DFT results

SrIrBN (P4/nmm, tetragonal)
functional: DFT-r2SCAN
main component V_zz of the EFG tensor at Sr: 2.35 ×10²¹ V/m²
η of the EFG at Sr: 0.00
Sr NQCC (absolute value): 17.4 MHz
highest NQR transition frequency for Sr: 2.89 MHz
η of the EFG at B: 0.00

TlNpSbO₆ (Imma, orthorhombic)
functional: r2SCAN+U
main component V_zz of the EFG tensor at Tl: -14.3 ×10²¹ V/m²
η of the EFG at Tl: 0.17
main component V_zz of the EFG tensor at Sb: -2.87 ×10²¹ V/m²
η of the EFG at Sb: 0.49
Sb NQCC (absolute value): 37.7 MHz
highest NQR transition frequency for Sb: 10.8 MHz

rubidium potassium ruthenium fluoride (RbKRuF₆) (P312, trigonal)
functional: DFT-r2SCAN
main component V_zz of the EFG tensor at F: 13.8 ×10²¹ V/m²
η of the EFG at F: 0.33

niobium aluminum boride (Nb₂AlB₆) (P6/mmm, hexagonal)
functional: DFT-r2SCAN
main component V_zz of the EFG tensor at Nb: 4.03 ×10²¹ V/m²
η of the EFG at Nb: 0.00
Nb NQCC (absolute value): 31.2 MHz
highest NQR transition frequency for Nb: 5.20 MHz
main component V_zz of the EFG tensor at Al: 0.80 ×10²¹ V/m²
η of the EFG at Al: 0.00

intermetallic La₂Pt₄Al₃ (Cmce, orthorhombic)
functional: DFT-r2SCAN
main component V_zz of the EFG tensor at La: 3.95 ×10²¹ V/m²
La NQCC (absolute value): 19.7 MHz
highest NQR transition frequency for La: 4.16 MHz

intermetallic Y₂CoZn (P2₁/m, monoclinic)
functional: DFT-r2SCAN
main component V_zz of the EFG tensor at Co: -3.25 ×10²¹ V/m²
η of the EFG at Co: 0.83
Co NQCC (absolute value): 33.0 MHz
highest NQR transition frequency for Co: 6.55 MHz
main component V_zz of the EFG tensor at Zn: 4.90 ×10²¹ V/m²
η of the EFG at Zn: 0.10

Al₃O₃N (R3̄m, rhombohedral)
functional: DFT-r2SCAN
main component V_zz of the EFG tensor at O: 3.64 ×10²¹ V/m²
η of the EFG at O: 0.51
O NQCC (absolute value): 2.25 MHz
highest NQR transition frequency for O: 0.646 MHz
main component V_zz of the EFG tensor at N: 1.43 ×10²¹ V/m²
η of the EFG at N: 0.00

Cs3PaSe4 (Cmmm)
functional: r2SCAN+rVV10
main component V_zz of the EFG tensor at Pa: -31.7 ×10²¹ V/m²
η of the EFG at Pa: 0.79

calcium platinum gallium arsenide (Ca₂Pt₇GaAs₃) (I4̄m2, tetragonal)
functional: DFT-r2SCAN
main component V_zz of the EFG tensor at Ca: 1.09 ×10²¹ V/m²
η of the EFG at Ca: 0.72
Ca NQCC (absolute value): 1.08 MHz
highest NQR transition frequency for Ca: 0.218 MHz
main component V_zz of the EFG tensor at Ga: -0.67 ×10²¹ V/m²
η of the EFG at Ga: 0.00

C₁₄H₄N₄O₂S₂ (P2₁/c, monoclinic)
functional: r2SCAN+rVV10
main component V_zz of the EFG tensor at O: -19.1 ×10²¹ V/m²
η of the EFG at O: 0.31
O NQCC (absolute value): 11.8 MHz
highest NQR transition frequency for O: 3.49 MHz
main component V_zz of the EFG tensor at S: 19.1 ×10²¹ V/m²
η of the EFG at S: 0.17

Ba4Ag3Te (Pm)
functional: DFT-r2SCAN
main component V_zz of the EFG tensor at Te: -2.51 ×10²¹ V/m²
η of the EFG at Te: 0.19

silver aluminum bromide (AgAlBr₄) (P4̄2c, tetragonal)
functional: r2SCAN+rVV10
main component V_zz of the EFG tensor at Ag: -0.39 ×10²¹ V/m²
η of the EFG at Ag: 0.00
main component V_zz of the EFG tensor at Al: -0.63 ×10²¹ V/m²
η of the EFG at Al: 0.12
Al NQCC (absolute value): 2.23 MHz
highest NQR transition frequency for Al: 0.668 MHz

calcium zinc aluminum germanide (Ca₃ZnAl₃Ge₂) (P6̄2m, hexagonal)
functional: DFT-r2SCAN
main component V_zz of the EFG tensor at Ca: 1.27 ×10²¹ V/m²
η of the EFG at Ca: 0.35
Ca NQCC (absolute value): 1.25 MHz
highest NQR transition frequency for Ca: 0.264 MHz
main component V_zz of the EFG tensor at Al: -0.43 ×10²¹ V/m²
η of the EFG at Al: 0.63

Mg3Ir4Si (I4/mmm)
functional: DFT-r2SCAN
main component V_zz of the EFG tensor at Si: 0.17 ×10²¹ V/m²
η of the EFG at Si: 0.00

intermetallic Ba₂Ni₂Zn (R3̄m, rhombohedral)
functional: r2SCAN+rVV10
main component V_zz of the EFG tensor at Ba: -3.58 ×10²¹ V/m²
η of the EFG at Ba: 0.00
Ba NQCC (absolute value): 20.4 MHz
highest NQR transition frequency for Ba: 10.2 MHz
main component V_zz of the EFG tensor at Ni: 5.08 ×10²¹ V/m²
η of the EFG at Ni: 0.00

sodium lead uranium fluoride (Na₂PbUF₈) (Pmmm, orthorhombic)
functional: r2SCAN+U
main component V_zz of the EFG tensor at Na: 0.43 ×10²¹ V/m²
η of the EFG at Na: 0.88
Na NQCC (absolute value): 1.09 MHz
highest NQR transition frequency for Na: 0.611 MHz
main component V_zz of the EFG tensor at Pb: -19.7 ×10²¹ V/m²
η of the EFG at Pb: 0.88

potassium calcium uranium oxide (K₄CaU₃O₁₂) (Im3̄m, cubic)
functional: DFT-r2SCAN
main component V_zz of the EFG tensor at K: 0.36 ×10²¹ V/m²
η of the EFG at K: 0.00
K NQCC (absolute value): 0.521 MHz
highest NQR transition frequency for K: 0.261 MHz
main component V_zz of the EFG tensor at Ca: 0.00 ×10²¹ V/m²
main component V_zz of the EFG tensor at U: 33.2 ×10²¹ V/m²

NbO₂F (P2₁2₁2₁, orthorhombic)
functional: DFT-r2SCAN
main component V_zz of the EFG tensor at Nb: -7.05 ×10²¹ V/m²
η of the EFG at Nb: 0.09
Nb NQCC (absolute value): 54.6 MHz
highest NQR transition frequency for Nb: 9.09 MHz
main component V_zz of the EFG tensor at F: 8.62 ×10²¹ V/m²
η of the EFG at F: 0.41

Zr₃SnCN (P3̄m1, trigonal)
functional: DFT-r2SCAN
main component V_zz of the EFG tensor at Sn: -29.9 ×10²¹ V/m²
η of the EFG at Sn: 0.00
main component V_zz of the EFG tensor at C: 0.46 ×10²¹ V/m²
η of the EFG at C: 0.00
main component V_zz of the EFG tensor at N: -0.54 ×10²¹ V/m²
η of the EFG at N: 0.00

Ta2CuZn (P4mm)
functional: DFT-r2SCAN
main component V_zz of the EFG tensor at Cu: -1.07 ×10²¹ V/m²
η of the EFG at Cu: 0.00
Cu NQCC (absolute value): 5.68 MHz
highest NQR transition frequency for Cu: 2.84 MHz
main component V_zz of the EFG tensor at Zn: -2.01 ×10²¹ V/m²
η of the EFG at Zn: 0.00

scandium zirconium nitride (ScZrN) (P6̄m2, hexagonal)
functional: DFT-r2SCAN
main component V_zz of the EFG tensor at Sc: -0.75 ×10²¹ V/m²
η of the EFG at Sc: 0.00
Sc NQCC (absolute value): 4.01 MHz
highest NQR transition frequency for Sc: 0.859 MHz
main component V_zz of the EFG tensor at N: -0.14 ×10²¹ V/m²
η of the EFG at N: 0.00

cubic perovskite KNbO₃
functional: DFT-r2SCAN
main component V_zz of the EFG tensor at K: 0.00 ×10²¹ V/m²
main component V_zz of the EFG tensor at Nb: 0.00 ×10²¹ V/m²
main component V_zz of the EFG tensor at O: 1.87 ×10²¹ V/m²
η of the EFG at O: 0.00
O NQCC (absolute value): 1.16 MHz
highest NQR transition frequency for O: 0.348 MHz

intermetallic Mg₂IrAl₃ (R3̄m, rhombohedral)
functional: DFT-r2SCAN
main component V_zz of the EFG tensor at Mg: -0.60 ×10²¹ V/m²
η of the EFG at Mg: 0.00
Mg NQCC (absolute value): 2.88 MHz
highest NQR transition frequency for Mg: 0.864 MHz
main component V_zz of the EFG tensor at Al: -2.92 ×10²¹ V/m²
η of the EFG at Al: 0.74

NdMnGeH (P4/nmm, tetragonal)
functional: DFT-r2SCAN
main component V_zz of the EFG tensor at Mn: 1.04 ×10²¹ V/m²
η of the EFG at Mn: 0.00
Mn NQCC (absolute value): 8.30 MHz
highest NQR transition frequency for Mn: 2.49 MHz
main component V_zz of the EFG tensor at Ge: 4.72 ×10²¹ V/m²
η of the EFG at Ge: 0.00

C32H20Cl4F6N4NiS2 (P-1)
functional: r2SCAN+rVV10
main component V_zz of the EFG tensor at Ni: -3.85 ×10²¹ V/m²
η of the EFG at Ni: 0.09
Ni NQCC (absolute value): 15.1 MHz
highest NQR transition frequency for Ni: 7.55 MHz
main component V_zz of the EFG tensor at S: -17.2 ×10²¹ V/m²
η of the EFG at S: 0.23

LiRhF6 (R-3)
functional: DFT-r2SCAN
main component V_zz of the EFG tensor at Li: -0.049 ×10²¹ V/m²
η of the EFG at Li: 0.82
Li NQCC (absolute value): 0.047 MHz
highest NQR transition frequency for Li: 0.026 MHz
main component V_zz of the EFG tensor at Rh: 23.3 ×10²¹ V/m²
η of the EFG at Rh: 0.29

C14H12Co3N2O12 (P-1)
functional: r2SCAN+rVV10
main component V_zz of the EFG tensor at N: -6.93 ×10²¹ V/m²
η of the EFG at N: 0.17
N NQCC (absolute value): 3.42 MHz
highest NQR transition frequency for N: 2.72 MHz

yttrium scandium aluminum sulfide (Y₂ScAlS₆) (R3, rhombohedral)
functional: DFT-r2SCAN
main component V_zz of the EFG tensor at Sc: -0.157 ×10²¹ V/m²
η of the EFG at Sc: 0.00
Sc NQCC (absolute value): 0.835 MHz
highest NQR transition frequency for Sc: 0.179 MHz
main component V_zz of the EFG tensor at Al: 0.07 ×10²¹ V/m²
η of the EFG at Al: 0.00

La₂(CN₂)NBr (Cmmm, orthorhombic)
functional: DFT-r2SCAN
main component V_zz of the EFG tensor at C: -3.99 ×10²¹ V/m²
η of the EFG at C: 0.04
main component V_zz of the EFG tensor at Br: 2.19 ×10²¹ V/m²
η of the EFG at Br: 0.06
Br NQCC (absolute value): 16.4 MHz
highest NQR transition frequency for Br: 8.19 MHz

ordered Mg₁.₅Zn₄.₅Al (Immm, orthorhombic)
functional: DFT-r2SCAN
main component V_zz of the EFG tensor at Al: 1.17 ×10²¹ V/m²
η of the EFG at Al: 0.64
Al NQCC (absolute value): 4.16 MHz
highest NQR transition frequency for Al: 1.17 MHz

EuCrGeO5 (Pbam)
functional: r2SCAN+U
main component V_zz of the EFG tensor at Cr: 1.58 ×10²¹ V/m²
η of the EFG at Cr: 0.25
Cr NQCC (absolute value): 5.74 MHz
highest NQR transition frequency for Cr: 2.90 MHz
main component V_zz of the EFG tensor at Ge: 4.05 ×10²¹ V/m²
η of the EFG at Ge: 0.09

cesium holmium yttrium selenide (Cs₂HoYSe₄) (P2/m, monoclinic)
functional: r2SCAN+rVV10
main component V_zz of the EFG tensor at Y: 1.51 ×10²¹ V/m²
η of the EFG at Y: 0.08